Simulation summary

Cu2HgSnSe2S2 (Fmm2), electrons
functional: HSE06+SOC
peak thermoelectric power factor per relaxation time at 600 K for a thermopower magnitude of 100 μV/K or more: 3.2 ×10¹⁰ W/(m K² s)
peak thermoelectric power factor per relaxation time at 900 K for a thermopower magnitude of 100 μV/K or more: 6.7 ×10¹⁰ W/(m K² s)